{"formula": "Cu2NiSn", "sg": "Pmmn", "xc": "r2SCAN", "principal EFG component Vzz at the Cu site [×10²¹ V/m²]": 1.43, "asymmetry parameter of the electric field gradient at Cu": 0.85, "Cu quadrupolar coupling magnitude [MHz]": 7.60, "highest Cu NQR frequency [MHz]": 4.23, "principal EFG component Vzz at the Ni site [×10²¹ V/m²]": -2.43, "asymmetry parameter of the electric field gradient at Ni": 0.59}